| Crystal | Space group | Theory | Result |
|---|---|---|---|
| cubic Mn3Co20B6 | Fm-3m, No. 225 | r²SCAN | volume of the conventional unit cell 1137 Å³; number of atoms in the cell 116 |
| cubic Laves phase ScAl2 | - | SevenNet-l3i5 (machine-learned potential) | volume of the conventional unit cell 436.2 Å³; number of atoms in the cell 24; volume per atom 18.18 Å³ |